Computed values

With r2SCAN+rVV10, we obtain for La3Y (Pm-3m) a magnetic moment of 0.00 μB per formula unit.
With DFT-r2SCAN, we obtain for CrFeRh4Ga2 (#123) a magnetic moment of 8.02 μB per formula unit.
With DFT-r2SCAN, we obtain for Pd4Ni2Pt3 (Fmm2) (remark: another spin order may be lower) a magnetic moment of 4.39 μB per formula unit.
With DFT (LDA), we obtain for manganese monoselenide (#26) a magnetic moment of 0.00 μB per formula unit.
With r2SCAN+U, we obtain for K3FeF6 (#148) (remark: the magnetic order is undecided) a magnetic moment of 5.0 μB per formula unit.
Calculations on ZnCrSnS4 (#74) with DFT-r2SCAN yield a magnetic moment of 2.7 μB per formula unit.
With DFT (LDA), we obtain for MnFe8Pd3 (#47) (remark: another spin order may be lower) a magnetic moment of 25.53 μB per formula unit.
With DFT-PBE, we obtain for pyrargyrite silver orthothioantimonite a magnetic moment of 0.00 μB per formula unit.
Calculations on Ag2TaXeF11 (#15) with DFT-r2SCAN yield a magnetic moment of 0.00 μB per formula unit.
With r2SCAN+rVV10, we obtain for RbLiReBr6 (#163) a magnetic moment of 0.00 μB per formula unit.
Calculations on Rb2Li6Ca3B24F8 (#123) with r2SCAN+rVV10 yield a magnetic moment of 0.00 μB per formula unit.
Calculations on Mg2Al2Se5 (#164) with rev-vdW-DF2 yield a magnetic moment of 0.00 μB per formula unit.
Calculations on Sr3Ca3IrPt2 (#156) with DFT-r2SCAN yield a magnetic moment of 0.00 μB per formula unit.
Calculations on VOTe (Pmmn) with r2SCAN+rVV10 yield a magnetic moment of 1.51 μB per formula unit.
Calculations on silver iron disulfide (#122) with DFT-r2SCAN yield a magnetic moment of 0.00 μB per formula unit.
With SCAN, we obtain for Cr2RhO6 (#65) a magnetic moment of 3.3 μB per formula unit.